First-principles data

With r²SCAN+D3(BJ), we obtain for a two-dimensional (2D) nanosheet of ZrS₂ (R-3m) (5 monolayers) a CBM depth below vacuum of 5.4 eV.
With HSE06, we obtain for a K2NiF4-type K₂MnF₄(101) slab (top layer half a plane of F, then K, from the bulk band edges) a CBM depth below vacuum of 0.3 eV.
With r2SCAN, we obtain for the (111) surface of BaSn2O3 (C2/c) (ending in Sn over Ba, from the bulk band edges) a CBM depth below vacuum of 2.5 eV.
Calculations on an ordered Cd₀.₂Zn₀.₈S₀.₄Se₀.₆(11-20) slab (R3m) (t_film = 7.9 Å) with PBEsol yield a CBM depth below vacuum of 3.9 eV.
Calculations on the (001) surface of RbAuO (I4/mmm) (ending in RbAuO over RbAuO, from the bulk band edges) with r2SCAN yield a CBM depth below vacuum of 2.1 eV.
Calculations on a two-dimensional (2D) nanosheet of PbZnSe₂ with HSE06 (remark: doubtful) yield a CBM depth below vacuum of 2.3 eV.
With HSE06, we obtain for an ordered SnSe₁.₅S₀.₅(100) slab (P-1) (top layer 3 Se, then S, from the bulk band edges) a CBM depth below vacuum of 5.5 eV.
With HSE06, we obtain for a Sc₂O₂S(10-12) slab (P6₃/mmc) (top layer Sc, then O, from the bulk band edges) a CBM depth below vacuum of 1.4 eV.
Calculations on a Ca₃Mo₂O₇(110) slab (Cc) (top layer O (out of CaO), then Ca (out of CaO) and MoO₃, from the bulk band edges) with HSE06 yield a CBM depth below vacuum of 2.2 eV.
Calculations on a V₂Te₂O₉(110) slab (Fdd2) (top layer O, then O, O, Te, VO, TeO, VO₃ and 2 O, from the bulk band edges) with r2SCAN yield a CBM depth below vacuum of 5.9 eV.
With r2SCAN, we obtain for a CsSi(P₂O₇)F(100) slab (P2₁) (top layer O, then F, O and Si, from the bulk band edges) a CBM depth below vacuum of 2.2 eV.
Calculations on a luzonite-type In₀.₇₅Ga₀.₂₅As(100) slab (P-43m) (top layer half a plane of In, then 2 As, from the bulk band edges) with HSE06 yield a CBM depth below vacuum of 4.2 eV.
Calculations on a MoBiO₄(010) slab (Pnc2) (t_film = 5.4 Å) with HSE06 (remark: doubtful: this k-mesh is coarse for a metal) yield a CBM depth below vacuum of 4.1 eV.
Calculations on a CaSiTeO₆(11-22) slab (P312) (top layer O, then O, from the bulk band edges) with r2SCAN yield a CBM depth below vacuum of 3.8 eV.
Calculations on an Ag₂InBS₄(101) slab (I-4) (top layer Ag, then S, from the bulk band edges) with r2SCAN yield a CBM depth below vacuum of 4.2 eV.
With r²SCAN+rVV10, we obtain for the (-111) surface of fibrous red P (P-1) (ending in 12 P over P, from the bulk band edges) a CBM depth below vacuum of 3.9 eV.